Calculated properties

Q: What does DFT (PBEsol) give for trigonal In3Al3NP5 (P3m1)?
A: The shear modulus (Hill average) is 38.35 GPa, the Young's modulus (Hill average) is 99.58 GPa, the elastic constant C11 is 139.1 GPa, the elastic constant C12 is 55.80 GPa, the elastic constant C13 is 48.13 GPa and the elastic constant C33 is 158.9 GPa.

Q: What does PET-MAD-S 1.6 (machine-learned potential) give for Rb2NaLiCu2As2 (Pm)?
A: The shear modulus (Hill average) is 11.53 GPa, the Young's modulus (Hill average) is 29.65 GPa, the highest zone-centre vibration of the computed cell is 292.9 cm⁻¹, the Poisson's ratio (Hill average) is 0.286, the longitudinal speed of sound in a polycrystal is 3.205 km/s and the transverse speed of sound in a polycrystal is 1.754 km/s.

Q: What does PET-OMat-S (machine-learned potential) give for triclinic Pt4PdCo7 (P-1)?
A: The shear modulus (Hill average) is 78.18 GPa, the Young's modulus (Hill average) is 201.6 GPa, the Poisson's ratio (Hill average) is 0.289, the longitudinal speed of sound in a polycrystal is 4.368 km/s, the transverse speed of sound in a polycrystal is 2.379 km/s and the elastic Debye temperature is 335.9 K.

Task: estimate the MACE-MPA-0 (machine-learned potential) result for rhombohedral Zr2Hf3Ir (R-3m).
Answer: shear modulus (Hill average) 56.76 GPa, Young's modulus (Hill average) 148.2 GPa, elastic constant C11 194.0 GPa, elastic constant C12 66.16 GPa, elastic constant C13 101.8 GPa and elastic constant C33 232.6 GPa

Task: estimate the DFT (PBEsol) result for orthorhombic ScGa2N3 (Imm2).
Answer: shear modulus (Hill average) 62.56 GPa, Young's modulus (Hill average) 167.2 GPa, Poisson's ratio (Hill average) 0.336, longitudinal speed of sound in a polycrystal 7.052 km/s and transverse speed of sound in a polycrystal 3.503 km/s

Task: estimate the PET-OMAD-S (machine-learned potential) result for cubic TiAu2Al (Fm-3m).
Answer: shear modulus (Hill average) 27.93 GPa, Young's modulus (Hill average) 78.66 GPa, elastic constant C11 154.6 GPa, elastic constant C12 137.2 GPa, elastic constant C44 57.66 GPa and Poisson's ratio (Hill average) 0.408

Q: What does DFT (PBEsol) give for rhombohedral KMg2Cd2As3 (R-3m)?
A: The shear modulus (Hill average) is 24.29 GPa, the Young's modulus (Hill average) is 60.15 GPa, the elastic constant C11 is 89.67 GPa, the elastic constant C12 is 33.75 GPa, the elastic constant C13 is 15.15 GPa and the elastic constant C33 is 54.16 GPa.

Q: What does PET-OMat-S (machine-learned potential) give for monoclinic Rb2Li2HfTe4 (C2/m)?
A: The shear modulus (Hill average) is 14.64 GPa, the Young's modulus (Hill average) is 36.63 GPa, the Poisson's ratio (Hill average) is 0.251, the longitudinal speed of sound in a polycrystal is 2.958 km/s, the transverse speed of sound in a polycrystal is 1.706 km/s and the elastic Debye temperature is 177.5 K.

Q: What does SevenNet-l3i5 (machine-learned potential) give for NaMg5 (P6/mmm)?
A: The shear modulus (Hill average) is 12.51 GPa, the Young's modulus (Hill average) is 32.23 GPa, the elastic constant C11 is 39.88 GPa, the elastic constant C12 is 18.47 GPa, the elastic constant C13 is 15.95 GPa and the elastic constant C33 is 48.61 GPa.

Q: What does EAM (force field) give for tetragonal Ti4MoPt3 (P4/mmm) (remark: doubtful: it relaxed to a cell whose proportions differ from the given one's by over 8%)?
A: The shear modulus (Hill average) is 44.20 GPa, the Young's modulus (Hill average) is 122.0 GPa, the elastic constant C11 is 192.3 GPa, the elastic constant C12 is 153.3 GPa, the elastic constant C13 is 161.8 GPa and the elastic constant C33 is 192.7 GPa.

Task: estimate the SevenNet-0 (machine-learned potential) result for rhombohedral NiPt2Cu4 (R3m).
Answer: shear modulus (Hill average) 33.86 GPa, Young's modulus (Hill average) 95.10 GPa, elastic constant C11 265.8 GPa, elastic constant C12 147.9 GPa, elastic constant C13 105.5 GPa and elastic constant C33 246.7 GPa

Q: What does DFT (PBEsol) give for rhombohedral Sc2CdO4 (R3m)?
A: The shear modulus (Hill average) is 34.83 GPa, the Young's modulus (Hill average) is 97.07 GPa, the elastic constant C11 is 220.2 GPa, the elastic constant C12 is 142.4 GPa and the elastic constant C13 is 101.3 GPa.

Q: What does SevenNet-0 (machine-learned potential) give for Ga4GeSb2Se (I-42m)?
A: The shear modulus (Hill average) is 14.74 GPa, the Young's modulus (Hill average) is 38.99 GPa, the elastic constant C11 is 52.52 GPa, the elastic constant C12 is 30.55 GPa, the elastic constant C13 is 27.88 GPa and the elastic constant C33 is 52.54 GPa.

Task: estimate the MACE-MPA-0 (machine-learned potential) result for FeInF6 (R-3) (remark: not the ground state).
Answer: shear modulus (Hill average) 30.31 GPa, Young's modulus (Hill average) 62.49 GPa, elastic constant C11 54.57 GPa, elastic constant C12 -17.39 GPa, elastic constant C13 17.92 GPa and elastic constant C33 86.16 GPa

Q: What does MACE-MPA-0 (machine-learned potential) give for rhombohedral K4SeTe (R-3m)?
A: The shear modulus (Hill average) is 6.58 GPa, the Young's modulus (Hill average) is 16.60 GPa, the elastic constant C11 is 17.63 GPa, the elastic constant C12 is 6.72 GPa, the elastic constant C13 is 8.34 GPa and the elastic constant C33 is 24.18 GPa.

Task: estimate the PET-OMat-S (machine-learned potential) result for tetragonal YPt2B2C (I4/mmm).
Answer: shear modulus (Hill average) 84.03 GPa, Young's modulus (Hill average) 221.8 GPa, elastic constant C11 294.4 GPa, elastic constant C12 169.1 GPa, elastic constant C13 139.4 GPa and elastic constant C33 361.4 GPa

Task: estimate the PET-OMat-S (machine-learned potential) result for monoclinic GaIn3As2PSb (Pm).
Answer: shear modulus (Hill average) 24.50 GPa, Young's modulus (Hill average) 62.61 GPa, highest zone-centre vibration of the computed cell 280.2 cm⁻¹, Poisson's ratio (Hill average) 0.278, Vickers hardness (empirical estimate) 3.699 GPa and longitudinal speed of sound in a polycrystal 3.945 km/s

Q: What does PET-OMAD-S (machine-learned potential) give for hexagonal Ta3GaC2 (P6_3/mmc)?
A: The shear modulus (Hill average) is 111.9 GPa, the Young's modulus (Hill average) is 285.5 GPa, the elastic constant C11 is 335.6 GPa, the elastic constant C12 is 120.7 GPa, the elastic constant C13 is 171.1 GPa and the elastic constant C33 is 319.1 GPa.

Task: estimate the PET-OMat-S (machine-learned potential) result for trigonal CuAg (P-3m1).
Answer: shear modulus (Hill average) 30.11 GPa, Young's modulus (Hill average) 82.61 GPa, elastic constant C11 151.0 GPa, elastic constant C12 99.01 GPa, elastic constant C13 74.84 GPa and elastic constant C33 168.6 GPa

Task: estimate the DFT (PBEsol) result for tetragonal CrZrNbN3 (I4mm).
Answer: shear modulus (Hill average) 125.6 GPa, Young's modulus (Hill average) 322.9 GPa, elastic constant C11 443.9 GPa, elastic constant C12 215.7 GPa, elastic constant C13 118.3 GPa and elastic constant C33 470.7 GPa

Task: estimate the MACE-MPA-0 (machine-learned potential) result for monoclinic MgCd3Zn2Te5Se (Cm).
Answer: shear modulus (Hill average) 14.29 GPa, Young's modulus (Hill average) 38.09 GPa, highest zone-centre vibration of the computed cell 229.8 cm⁻¹, energy of mixing from MgCd3Zn2Se6 and MgCd3Zn2Te6 in the Cm structure 22.88 meV/atom, Poisson's ratio (Hill average) 0.332 and longitudinal speed of sound in a polycrystal 3.349 km/s

Q: What does MACE-MPA-0 (machine-learned potential) give for CuAl3P2S2 (P-4m2) (on the lattice of CuAl3P2Se2)?
A: The shear modulus (Hill average) is 34.22 GPa, the Young's modulus (Hill average) is 85.44 GPa, the elastic constant C11 is 120.0 GPa, the elastic constant C12 is 15.92 GPa, the elastic constant C13 is 40.70 GPa and the elastic constant C33 is 77.27 GPa.

Task: estimate the PET-MAD-S 1.6 (machine-learned potential) result for hexagonal SrMgAl4 (P6/mmm).
Answer: shear modulus (Hill average) 27.84 GPa, Young's modulus (Hill average) 69.43 GPa, elastic constant C11 93.79 GPa, elastic constant C12 40.95 GPa, elastic constant C13 18.78 GPa and elastic constant C33 75.28 GPa

Task: estimate the PET-OMat-S+D3(BJ) (machine-learned potential) result for trigonal Zr2Sn2PtS10 (P-3m1).
Answer: shear modulus (Hill average) 27.21 GPa, Young's modulus (Hill average) 67.16 GPa, elastic constant C11 144.2 GPa, elastic constant C12 36.49 GPa, elastic constant C13 13.71 GPa and elastic constant C33 40.38 GPa

Task: estimate the MACE-MPA-0 (machine-learned potential) result for tetragonal W2NiPt (I4/mmm).
Answer: shear modulus (Hill average) 114.7 GPa, Young's modulus (Hill average) 306.4 GPa, highest zone-centre vibration of the computed cell 199.2 cm⁻¹, energy relative to the Pmmm order 5.872 meV/atom, Poisson's ratio (Hill average) 0.336 and longitudinal speed of sound in a polycrystal 5.118 km/s

Q: What does MACE-MPA-0 (machine-learned potential) give for tetragonal WIr2Co (I4/mmm)?
A: The shear modulus (Hill average) is 180.9 GPa, the Young's modulus (Hill average) is 457.5 GPa, the energy relative to the Amm2 structure is 29.99 meV/atom, the Poisson's ratio (Hill average) is 0.264, the longitudinal speed of sound in a polycrystal is 5.506 km/s and the transverse speed of sound in a polycrystal is 3.116 km/s.

Q: What does PET-OMat-S (machine-learned potential) give for tetragonal Cu2Ag (I4/mmm)?
A: The shear modulus (Hill average) is 32.47 GPa, the Young's modulus (Hill average) is 89.26 GPa, the elastic constant C11 is 157.5 GPa, the elastic constant C12 is 89.37 GPa, the elastic constant C13 is 112.1 GPa and the elastic constant C33 is 125.9 GPa.

Q: What does DFT (PBEsol) give for rhombohedral RhF3 (R-3c)?
A: The shear modulus (Hill average) is 37.94 GPa, the Young's modulus (Hill average) is 95.10 GPa, the elastic constant C11 is 102.7 GPa, the elastic constant C12 is 23.75 GPa, the elastic constant C13 is 55.81 GPa and the elastic constant C33 is 118.2 GPa.

Q: What does DFT (PBEsol) give for tetragonal BeZnO2 (I-42d)?
A: The shear modulus (Hill average) is 83.50 GPa, the Young's modulus (Hill average) is 216.5 GPa, the elastic constant C11 is 265.6 GPa, the elastic constant C12 is 146.5 GPa and the elastic constant C13 is 143.7 GPa.

Q: What does MACE-MPA-0 (machine-learned potential) give for tetragonal CSi3 (P-4m2) (remark: doubtful: it relaxed to a cell whose proportions differ from the given one's by over 8%)?
A: The shear modulus (Hill average) is 48.40 GPa, the Young's modulus (Hill average) is 126.7 GPa, the elastic constant C11 is 167.6 GPa, the elastic constant C12 is 61.12 GPa, the elastic constant C13 is 91.29 GPa and the elastic constant C33 is 177.2 GPa.

Q: What does EAM (force field) give for Pt4NiAu (P4/mmm)?
A: The shear modulus (Hill average) is 47.28 GPa, the Young's modulus (Hill average) is 132.2 GPa, the elastic constant C11 is 337.1 GPa, the elastic constant C12 is 182.7 GPa, the elastic constant C13 is 194.6 GPa and the elastic constant C33 is 211.4 GPa.

Q: What does MACE-MPA-0 (machine-learned potential) give for tetragonal PtCoGeSi (P4mm) (in the PtTiGeSi lattice)?
A: The shear modulus (Hill average) is 24.86 GPa, the Young's modulus (Hill average) is 68.07 GPa, the elastic constant C11 is 121.5 GPa, the elastic constant C12 is 86.65 GPa, the elastic constant C13 is 78.00 GPa and the elastic constant C33 is 84.38 GPa.